formula; symmetry; system; functional; remark; result
Ni2Co2Zr6NaAs7; P-6m2, hexagonal; -; r2SCAN; -; "volumetric mass density 6.62 g/cm3; cohesive energy Ec 5.03 eV atom⁻¹; D(EF) 0.303 per eV per atom"
Cr3Rb2As3; Amm2, orthorhombic; -; r2SCAN; -; "avg. Bader vol. (Rb) 30.7 Å³; avg. Bader vol. (Cr) 12.8 Å³; avg. Bader vol. (As) 35.0 Å³"
Al4Co25; I-43m, cubic; -; r2SCAN; -; "unscreened plasma frequency 4.12 eV; root-mean-square Fermi velocity 2.67 ×10⁵ m/s; ρλ 13.2 ×10⁻¹⁶ Ω m²; current spin polarisation P 85 %"
BiTl3Cl6; P42/m, tetragonal; negative charge carriers (e⁻); HSE06 with spin–orbit coupling; -; "thermoelectric power at 300 K and a carrier density of 1e+18 cm⁻³ -445 uV/K; thermoelectric power at 300 K and a carrier density of 1e+19 cm⁻³ -256 uV/K; thermoelectric power at 300 K and a carrier density of 1e+20 cm⁻³ -120 uV/K; thermoelectric power at 300 K and a carrier density of 1e+21 cm⁻³ -17 uV/K"
CoRuTa; P63/mmc, hexagonal; at 6 GPa; SG4; -; lowest zone-center optical phonon frequency (negative if imaginary) 91.89 cm^-1
Cu4MoNbTi6; Pmmm, orthorhombic; (2,2) superlattice; r2SCAN; doubtful: it relaxed to a cell whose proportions differ from the given one's by over 8%; "near-Fermi-level density of states (DOS, window half-width ≈ 0.4 eV) 0.892 states/eV per atom; spin polarisation of the electronic states near the Fermi level 5.89 %; largest local magnetic moment (spin contribution) 1.055 Bohr magnetons"
AlCuSr; C2/m, monoclinic; -; r2SCAN; -; "ε′(633 nm) -8.0; imaginary part of the dielectric function at 633 nm 14"
PbLa2Sb; Cmcm, orthorhombic; -; r²SCAN+rVV10; -; "orbital-resolved DOS at EF for La 5d (eV⁻¹ per La atom) 0.70; orbital-resolved DOS at EF for La 4f (eV⁻¹ per La atom) 0.045; orbital-resolved DOS at EF for Pb 6s (eV⁻¹ per Pb atom) 0.005; orbital-resolved DOS at EF for Pb 6p (eV⁻¹ per Pb atom) 0.49; orbital-resolved DOS at EF for Sb 5s (eV⁻¹ per Sb atom) 0.001; orbital-resolved DOS at EF for Sb 5p (eV⁻¹ per Sb atom) 0.054"
KSb3O4Br2; Amm2, orthorhombic; -; r2SCAN; -; energy separation ΔE to the next valence band 0.28 eV
Al3Tb2Si2; C2/m, monoclinic; -; r2SCAN; -; "C44 92.8 GPa; C55 70.3 GPa; C66 70.6 GPa; C15 4.7 GPa; C25 2.9 GPa; C35 3.4 GPa"
ZnCdMgS3; P63mc, hexagonal; -; r²SCAN-L; -; calculated bandgap energy 2.06 eV
SnAsSe4; C2/m, monoclinic; -; r²SCAN+rVV10; -; "CIE L* 64; a* coordinate in CIELAB color space -1; color parameter b* -5; chroma C* 6"
α-Al2O3; R-3c; interstitial Ru; r²SCAN with HSE06 band edges; further charges may be stable; "(+2/+3) defect level above the top of the valence band 1.87 eV; (+2/+3) defect level below the bottom of the conduction band 6.22 eV; (+1/+2) defect level above the top of the valence band 5.49 eV; (+1/+2) defect level below the bottom of the conduction band 2.61 eV"
SrTeS3; Pna21; -; r²SCAN+rVV10; -; energy separation ΔE to the next valence band 0.34 eV
Au2NiGeO4; P2/m, monoclinic; calculated at 600 K; r²SCAN+U; -; "third- to second-order force ratio F3/F2 in percent at classical thermal displacements 22; four-phonon percentage of the total scattering rate of heat-carrying phonons 18; 100 × κC/(κP + κC) 4"
InZnAgLi; F-43m, cubic; -; HSE06; -; lowest zone-center optical phonon frequency (negative if imaginary) 102.7 cm^-1